Calculated properties

AmS2O9 in P-1, no. 2 was studied in r2SCAN shifted to the HSE06 gap, where its photon energy at which the direct absorption coefficient reaches 1 μm⁻¹ equals 2.80 eV, its calculated absorption onset relative to the band gap equals 0.02 eV, its photon energy at which the direct absorption coefficient reaches 10 μm⁻¹ equals 2.93 eV, its coefficient of direct absorption for 589 nm light equals 0.00 per μm and its η_max of an ideal 0.5 μm thick solar cell (direct transitions only) equals 7.0 %. Within r2SCAN shifted to the HSE06 gap, KBi3O4I2 in Amm2, no. 38 is found to have a photon energy at which the direct absorption coefficient reaches 1 μm⁻¹ of 3.08 eV, a calculated absorption onset relative to the band gap of 0.42 eV, a coefficient of direct absorption for 589 nm light of 0.00 per μm and a η_max of an ideal 0.5 μm thick solar cell (direct transitions only) of 3.1 %.